Computed values

compound, space group, theory, remark, result
SnSi7, P-43m, r2SCAN, -, unit-cell volume 173.9 Å³; number of formula units Z 1
hexagonal Pt3Mn, P63/mmc, r2SCAN, -, unit-cell volume 120.5 Å³; number of atoms in the cell 8; volume per atom 15.06 Å³
HfTiAsP, P-6m2, r2SCAN, -, unit-cell volume (8 atoms) 139.9 Å³
tetragonal NiCoBaP2, I-4m2, r2SCAN, -, unit-cell volume (10 atoms) 181.0 Å³; volume per atom 18.10 Å³
In2TeS, Amm2, LDA, -, unit-cell volume (32 atoms) 852.6 Å³
monoclinic AlCu2Co3, C2/m, EAM (force field), doubtful: it relaxed to a cell whose proportions differ from the given one's by over 8%, unit-cell volume (Z = 2) 145.4 Å³
tetragonal ZrLa2MgO, P4/mmm, r2SCAN, -, unit-cell volume (5 atoms) 121.1 Å³
Hf3Sn, Pm-3m, PBEsol+SOC, -, unit-cell volume 83.55 Å³; number of atoms in the cell 4
RbAg3Nb4O12, Pm, r2SCAN, -, unit-cell volume (Z = 1) 254.4 Å³
cubic U4K3O12, Im-3m, r2SCAN, -, unit-cell volume (38 atoms) 619.4 Å³; volume per atom 16.30 Å³
2H-CuYO2, -, r2SCAN+U+rVV10, -, unit-cell volume 121.8 Å³; number of atoms in the cell 8
rhombohedral PdFe2MgO6, R3, HSE06, -, unit-cell volume (hexagonal axes) 306.3 Å³; number of atoms in the cell 30